At the DFT-r2SCAN level, orthorhombic ZnSiN2 [Pna21] shows a shear modulus μ of 127 GPa and a Young's modulus (Y) of 318 GPa.
According to r²SCAN+rVV10, BaInGeF [P4/nmm] has a shear modulus μ of 24 GPa and a Young's modulus (Y) of 62 GPa.
According to DFT-r2SCAN, SrCa6Mg2 [C2/m] has a shear modulus μ of 9.5 GPa, a Young's modulus (Y) of 24.5 GPa, a Poisson's ratio ν of 0.29, a density of 1.76 g/cc, a bulk modulus of 19.5 GPa and a universal anisotropy index (5G_V/GR + KV/KR − 6) of 3.4.
At the r²SCAN+U level, CaBi₂O₄ [C2/m] shows a shear modulus μ of 16 GPa and a Young's modulus (Y) of 40 GPa.
According to r²SCAN+rVV10, La₂SnSb [Cmcm] has a shear modulus μ of 30.0 GPa, a Young's modulus (Y) of 76.7 GPa, a Poisson's ratio ν of 0.28, a density of 6.42 g/cc, a bulk modulus of 57.3 GPa and a universal anisotropy index (5G_V/GR + KV/KR − 6) of 1.8.
At the DFT-r2SCAN level, Ta₅Mo [C2/m] shows a shear modulus μ of 66.7 GPa, a Young's modulus (Y) of 181 GPa, a Poisson's ratio ν of 0.36, a density of 15.7 g/cc, a bulk modulus of 212 GPa and a universal anisotropy index (5G_V/GR + KV/KR − 6) of 0.05.
According to r²SCAN+U, CoTiF₆ [R3̄] has a shear modulus μ of 28.0 GPa, a Young's modulus (Y) of 56.9 GPa, a Poisson's ratio ν of 0.02, a density of 3.50 g/cc, a bulk modulus of 15.1 GPa and a universal anisotropy index (5G_V/GR + KV/KR − 6) of 4.0.
According to DFT-r2SCAN, SrRhIrGa₂ [P4/nmm] has a shear modulus μ of 38.0 GPa, a Young's modulus (Y) of 103 GPa, a Poisson's ratio ν of 0.35, a density of 9.13 g/cc, a bulk modulus of 116 GPa and a universal anisotropy index (5G_V/GR + KV/KR − 6) of 0.12.
At the r²SCAN+rVV10 level, Ga₃AsS₃ [Cm] shows a shear modulus μ of 34 GPa and a Young's modulus (Y) of 84 GPa.
According to DFT-r2SCAN, Pr12MgNi6 [Im-3] has a shear modulus μ of 18 GPa and a Young's modulus (Y) of 48 GPa.
According to DFT-r2SCAN, Ti2BN [I41/amd] has a shear modulus μ of 149 GPa and a Young's modulus (Y) of 371 GPa.
At the DFT-r2SCAN level, Cu₂Mg₇O₉ [P1̄] shows a shear modulus μ of 110 GPa, a Young's modulus (Y) of 269 GPa, a Poisson's ratio ν of 0.22, a density of 4.34 g/cc, a bulk modulus of 157 GPa and a universal anisotropy index (5G_V/GR + KV/KR − 6) of 0.44.